Simulation summary

## Mg₂TeSe (Cm), Se-on-Te antisite, 2a site (0.67, 0, 0.53), most favorable growth conditions for the defect
r2SCAN+rVV10 with HSE06 band edges results
energy of formation for net charge 0 with the electron chemical potential at the VBM: 0.15 eV